Computed values

With DFT-r2SCAN, we obtain for Ag₄SeS (space group P4mm) a m* of holes parallel to the (001) plane of 0.46 m₀ and a hole mass parallel to the c-axis of 0.62 m₀.
With DFT-r2SCAN, we obtain for Y₂O₂Te (space group Fddd) a hole eff. mass (b direction) of 0.37 m₀, a hole mass parallel to the c-axis of 1.2 m₀ and a mh* along a of 1.6 m₀.
With DFT-r2SCAN, we obtain for RbZn₂(HPO₄)(PO₄) (space group P1̄) a hole effective mass mh* at 3° from [010] of 3.9 m₀ and a mh at 10° to the (100) plane normal of 20 m₀.
With r²SCAN+rVV10, we obtain for C6H6AgN3O5 (space group P-1) a m* of holes at 18° from the normal to (001) of 35 m₀.
Calculations on YAl3N4 (space group Cm) with DFT-r2SCAN yield a hole mass parallel to the c-axis of 1.5 m₀ and a hole eff. mass (b direction) of 3.0 m₀.
Calculations on ZnBeSe₂ (space group P3m1) with DFT-r2SCAN yield a m* of holes parallel to the (001) plane of 0.73 m₀ and a hole mass parallel to the c-axis of 1.6 m₀.
Calculations on CaHgF₅ (space group C2/c) with DFT-r2SCAN yield a hole mass parallel to the c-axis of 1.6 m₀ and a hole eff. mass (b direction) of 5.3 m₀.
With r²SCAN+U, we obtain for BaFeCr2O8 (space group P-1) a hole effective mass at 2° from the a axis of 6.6 m₀.
With DFT-r2SCAN, we obtain for Sr2Al2GeO7 (space group P21) a hole effective mass at 7° from the a axis of 4.2 m₀, a hole eff. mass (b direction) of 6.5 m₀ and a m* of holes at 7° from the normal to (001) of 37 m₀.
Calculations on LaAcFeN3 (space group P21/m) with DFT-r2SCAN yield a hole eff. mass (b direction) of 1.4 m₀, a hole effective mass at 2° from the a axis of 1.8 m₀ and a m* of holes at 2° from the normal to (001) of 6.7 m₀.
With r²SCAN+rVV10, we obtain for C₁₀H₁₄O (space group Cmc2₁) a mh* along a of 1.7 m₀, a hole mass parallel to the c-axis of 3.3 m₀ and a hole eff. mass (b direction) of 22 m₀.
Calculations on Rb₃Pr₂NdO₆ (space group C2/m) with DFT-r2SCAN yield a hole effective mass at 12° from the a axis of 2.6 m₀, a hole eff. mass (b direction) of 2.9 m₀ and a m* of holes at 12° from the normal to (001) of 5.2 m₀.
With r²SCAN+U, we obtain for CaCoTeO₅ (space group C2/c) a mh at 9° to the (100) plane normal of 14 m₀ and a hole eff. mass (b direction) of 23 m₀.
With r²SCAN+rVV10, we obtain for RbK2PaS4 (space group P2/m) a hole eff. mass (b direction) of 1.1 m₀, an effective mass of holes at 8° to the c-axis of 1.3 m₀ and a mh at 8° to the (100) plane normal of 1.7 m₀.
With r²SCAN+rVV10, we obtain for C₁₆H₂₀N₈O₈Zn (space group P1̄) a hole mass 14° off [11̄0] of 1.9 m₀, a hole mass 21° off [111̄] of 3.9 m₀ and a hole mass 19° off [111] of 16 m₀.
Calculations on Sr₃Pt₂O₆ (space group C2/c) with DFT-r2SCAN yield a mh* along [101̄] of 1.7 m₀, a hole eff. mass (b direction) of 5.1 m₀ and a hole mass 19° off [101] of 10 m₀.